Computed values

Task: estimate the r²SCAN result for the 197Au Mössbauer spectrum of YbNi4Au (space group F-43m).
Answer: quadrupole splitting (QS) at the Au site 0.00 mm/s